1. Hg3GeTe2F6 [P-3m1]: r²SCAN+rVV10 average electron effective mass 0.53 m₀
2. PdS$_{2}$/MoTe$_{2}$ heterobilayer: r²SCAN+rVV10 binding energy E$_{b}$ 16.7 meV/Å², interlayer distance 3.47 Å, interfacial dipole shift 0.0464 eV
3. NH4BAsO4F [Cc]: r²SCAN+rVV10 and r²SCAN maximum longitudinal piezoelectric stress coefficient 0.18 C/m2, largest longitudinal piezoelectric charge coefficient 3.5 pC/N, highest shear-mode piezoelectric charge coefficient 4.2 pC/N, absolute hydrostatic piezoelectric constant d$_{h}$ 3.5 pC/N, max. longitudinal piezo voltage constant g 85.8 mV m/N, highest electromechanical coupling constant K² (thickness mode) 1.5 %
4. orthorhombic Al$_{5}$Rh$_{6}$Ti [Cmmm, no. 65]: r²SCAN real permittivity ε′ at 633 nm 7.0, imaginary relative permittivity (2nk) at 633 nm 14
5. YRh5 on Ge(111): r²SCAN with HSE06 band edges (remark: this method failed its lab check) n-SBH 0.63 eV, p-SBH 0.03 eV
6. Fr3LuF6 [I4/m], neutral Fr vacancy (8-fold site), 30-atom cell: PBEsol theoretical maximum bandgap in the neighbourhood of the Fermi energy 5.401 eV, theoretical E$_{gap}$ (HOMO-LUMO) 0.000 eV
7. RbLuO$_{2}$ (0001) [R-3m] with a PdAs$_{2}$ (110) [Pa-3] overlayer: r²SCAN+rVV10 (remark: this method failed a lab check: work of separation) work of separation 0.519 J m-2
8. LaAlSi [I41md]: vdW-DF2 (remark: doubtful: it includes the strain energy of another functional's geometry) formation energy -0.5 eV/atom
9. hexagonal NiSc$_{2}$P$_{2}$ [P6$_{3}$/mmc, no. 194]: r²SCAN CIELAB lightness 71, CIELAB a* (+ red, − green) -2, CIELAB b* (+ yellow, − blue) 5, CIELAB chroma 6
10. CuInSe$_{2}$ (101) [I-42d] with a Nb (110) [Im-3m] overlayer: r²SCAN+rVV10 shortest interatomic distance across the interface 2.54 Å, interface dipole (ID) -0.40 eV
11. monoclinic Ti$_{2}$Si$_{2}$O$_{7}$ [C2/m, no. 12]: r²SCAN density of states within about 0.4 eV of the Fermi energy 0.295 states/eV per atom, spin polarization P close to the Fermi level 99.87 %, largest local magnetic moment (spin contribution) 0.702 μ_B
12. rhombohedral ordered AlP$_{0.6}$As$_{0.4}$ [R3m, no. 160]: SCAN0 theoretical VBM–CBM gap 2.9 eV
13. BiAl2Pd8 [Cm, No. 8]: r²SCAN formation energy -0.5 eV/atom
14. rhombohedral Al$_{8}$YCa$_{3}$ [R3m, no. 160]: r²SCAN electric field gradient V$_{zz}$ at Y 0.31 ×10²¹ V/m², EFG asymmetry (Y) 0.00
15. Ru5CoNi2 [I4/mmm], at 8 GPa: LDA (VWN) net magnetic moment μ 0.2 μB per atom
16. tetragonal AlZr$_{6}$Ag [P4/mmm, no. 123]: EAM (force field) lowest zone-center optical phonon frequency (negative if imaginary) 85.07 cm^-1
17. triclinic NaMg$_{2}$(SO$_{3}$)$_{2}$(OH)·H$_{2}$O [P-1, no. 2]: r²SCAN+rVV10 and r²SCAN main Raman peak position 3376 cm^-1, Raman peak area percent (strongest line) 16, Raman scattering efficiency S of the strongest mode 36 ×10⁻⁹ per cm per sr, Raman scattering efficiency integrated over the whole spectrum 220 ×10⁻⁹ per cm per sr, orientationally averaged clamped-ion permittivity 2.53
18. monoclinic ordered ZnSnP$_{1.5}$As$_{0.5}$ [C2, no. 5]: r²SCAN atomic volume 23 Å³ per atom
19. monoclinic AlBa$_{2}$Ge [P2$_{1}$/m, no. 11]: r²SCAN K/μ 1.55, longitudinal sound velocity 3.45 km s⁻¹, transverse wave speed c$_{T}$ 2.03 km s⁻¹, Debye-averaged speed of sound 2.25 km s⁻¹, θ$_{D}$ 204 K, theoretical minimum κ$_{L}$ 0.39 W/(m K)
20. orthorhombic ordered W$_{0.5}$Mo$_{0.5}$O$_{2}$ [Cmmm, no. 65]: r²SCAN+U average electron effective mass 0.61 m₀
21. Sr3WO6 [P21/c]: r²SCAN ω$_{LO}$,max 705 cm^-1
22. cubic Al$_{4}$RhCo$_{3}$ [Im-3m, no. 229]: RPA@PBEsol (remark: doubtful: it includes the strain energy of another functional's geometry) formation energy -0.6 eV/atom
23. orthorhombic In$_{8}$Au$_{3}$Sr$_{3}$ [Immm, no. 71]: r²SCAN bare conduction-electron plasma energy E$_{p}$ 3.67 eV, lowest principal unscreened plasma frequency 3.34 eV, lowest plasmon excitation energy 10.89 eV, Q$_{LSP}$ (−ε′/ε″) at 633 nm 0.16, fraction of incident sunlight absorbed by an opaque specimen 36 %, luminous transmittance T$_{lum}$ for a 10 nm thin film 17 %
24. NaCuHgHfO4 [P-1], Ni on Cu's site: r²SCAN, against HSE06's band edges E$_{C}$ − E$_{D}$ 1.54 eV, defect capture barrier E$_{b}$ (classical) 0.00 eV, acceptor PL peak energy 0.00 eV
25. orthorhombic CrInCdS$_{4}$ [Imma, no. 74]: r²SCAN net magnetic moment μ 0.0 μB per atom
26. rhombohedral ZnPd$_{2}$Ba [R-3m, no. 166]: r²SCAN Pd quadrupolar coupling constant C$_{Q}$ (absolute value) 155 MHz, highest ν$_{NQR}$(Pd) 46.4 MHz, electric field gradient V$_{zz}$ at Zn 7.91 ×10²¹ V/m², EFG asymmetry (Zn) 0.00, Zn quadrupolar coupling constant C$_{Q}$ (absolute value) 23.3 MHz, highest ν$_{NQR}$(Zn) 7.00 MHz
27. monoclinic CoCa$_{3}$C$_{4}$ [C2/m, no. 12]: r²SCAN stiffness coefficient c$_{44}$ 47.2 GPa, stiffness coefficient c$_{55}$ 37.5 GPa, stiffness coefficient c$_{66}$ 11.6 GPa, stiffness coefficient c$_{15}$ -49.9 GPa, stiffness coefficient c$_{25}$ 11.4 GPa, stiffness coefficient c$_{35}$ 18.9 GPa
28. V3MoMn2 [P4/mmm]: r²SCAN reflectivity at 450 nm 53 %, reflectivity at 550 nm 57 %, reflectivity at 633 nm 59 %, reflectivity at 650 nm 60 %
29. KNdS$_{2}$ (0001) [R-3m] with a SrPd$_{5}$ (10-10) [P6/mmm] overlayer, lattice match 3: r²SCAN+rVV10 (remark: this method failed a lab check: work of separation) work of separation 0.412 J m-2
30. orthorhombic zinc orthogermanate [Imma, no. 74], lattice parameters set to Zn$_{2}$ZrO$_{4}$ values: r²SCAN lowest zone-center optical phonon frequency (negative if imaginary) -34.69 cm^-1
31. Y3PtIn5 [P-62m]: r²SCAN bulk resistivity times mean free path along the axis where the product is largest 43.6 ×10⁻¹⁶ Ω m²
32. orthorhombic NiZnGeO$_{4}$ [Pnma, no. 62]: r²SCAN+U formation energy -1.7 eV/atom